Calculated properties

- GeSi10C (P3m1), +0.75% biaxial strain in the (11-20) plane: r2SCAN meta-GGA lowest optical phonon at the zone centre (negative if imaginary) 69.99 cm⁻¹
- ZnSrSb₂ (No. 129): r2SCAN+rVV10 quadrupole coupling size (Zn) 3.97 MHz, highest NQR line (Zn) 1.19 MHz